Ag2ICl4 [C2/m] by r2SCAN+rVV10 -> Fermi-level density of states g(EF) in the presence of SOC 0.61 per eV per atom
ScRuIr2B [P4/mmm] by DFT-r2SCAN -> Fermi-level density of states g(EF) in the presence of SOC 0.28 per eV per atom, cohesive energy Ec including the spin-orbit interaction 6.46 eV atom⁻¹
TaNbW4 [C2/m] by DFT-r2SCAN -> Fermi-level density of states g(EF) in the presence of SOC 0.42 per eV per atom, cohesive energy Ec including the spin-orbit interaction 7.46 eV atom⁻¹
Li3Au5 [Cmmm] by DFT-r2SCAN -> Fermi-level density of states g(EF) in the presence of SOC 0.23 per eV per atom
In3Sn4Te8 [C2/m] by r2SCAN+rVV10 -> Fermi-level density of states g(EF) in the presence of SOC 0.36 per eV per atom
Ta3Nb4Mo4 [C2/m] by DFT-r2SCAN -> Fermi-level density of states g(EF) in the presence of SOC 0.87 per eV per atom
LaIrGa5 [P4/mmm] by DFT-r2SCAN -> Fermi-level density of states g(EF) in the presence of SOC 0.29 per eV per atom
Rh2Pt8Ag [C2/m] by DFT-r2SCAN -> Fermi-level density of states g(EF) in the presence of SOC 1.27 per eV per atom
CoSnAs [Pmn2_1] by DFT-r2SCAN -> Fermi-level density of states g(EF) in the presence of SOC 0.58 per eV per atom
Hf3NiRhAuAl3 [P-6] by DFT-r2SCAN -> Fermi-level density of states g(EF) in the presence of SOC 0.22 per eV per atom
Ho2Sb5 [P2_1/m] by r2SCAN+rVV10 -> Fermi-level density of states g(EF) in the presence of SOC 0.25 per eV per atom
CrHfSe4 [C2/m] by r2SCAN+rVV10 -> Fermi-level density of states g(EF) in the presence of SOC 0.43 per eV per atom
MgZr2Ir2 [P4/mbm] by DFT-r2SCAN -> Fermi-level density of states g(EF) in the presence of SOC 0.69 per eV per atom, cohesive energy Ec including the spin-orbit interaction 5.87 eV atom⁻¹
ZrPtZnIn [F-43m] by DFT-r2SCAN -> Fermi-level density of states g(EF) in the presence of SOC 0.36 per eV per atom
Ta3Mo13 [Amm2] by DFT-r2SCAN -> Fermi-level density of states g(EF) in the presence of SOC 0.48 per eV per atom
Mn3Ir4Ga [Pmmm] by DFT-r2SCAN -> Fermi-level density of states g(EF) in the presence of SOC 0.49 per eV per atom
Ca8Au2N3 [C2/m] by DFT-r2SCAN -> Fermi-level density of states g(EF) in the presence of SOC 0.31 per eV per atom
samarium tritelluride [Cmcm] by r2SCAN+rVV10 -> Fermi-level density of states g(EF) in the presence of SOC 0.24 per eV per atom
RbFeIrAs2 [I-4m2] by DFT-r2SCAN -> Fermi-level density of states g(EF) in the presence of SOC 0.12 per eV per atom
BaIrOsO6 [Imma] by DFT-r2SCAN -> Fermi-level density of states g(EF) in the presence of SOC 0.40 per eV per atom
Ba8Rh3Au2 [C2/m] by DFT-r2SCAN -> Fermi-level density of states g(EF) in the presence of SOC 0.54 per eV per atom
Fe3Cr2Sn(PO4)6 [P1] by r2SCAN+U -> Fermi-level density of states g(EF) in the presence of SOC 0.22 per eV per atom
ordered Ta1.5Nb0.5Ru [Cmmm] by DFT-r2SCAN -> Fermi-level density of states g(EF) in the presence of SOC 0.36 per eV per atom, cohesive energy Ec including the spin-orbit interaction 7.22 eV atom⁻¹
HfCoRh4Zn2 [P4/mmm] by DFT-r2SCAN -> Fermi-level density of states g(EF) in the presence of SOC 0.63 per eV per atom, cohesive energy Ec including the spin-orbit interaction 4.88 eV atom⁻¹